HISS predicts that orthorhombic Al2Mn3B2 (Cmmm) (ferromagnetic (001) planes stacked antiferromagnetically) (remark: doubtful: it includes the strain energy of another functional's geometry) has an energy difference ΔE with respect to the ferromagnetically initialised state of -446.3 meV per Mn atom.